Q: What does r2SCAN give for Th7Si3 in #186?
A: The volume of the conventional unit cell (20 atoms) is 567.0 Å³.

Q: What does r2SCAN give for Mo3S3Cl in #148?
A: The volume of the conventional unit cell (hexagonal axes, 42 atoms) is 823.2 Å³ and the volume per atom is 19.60 Å³.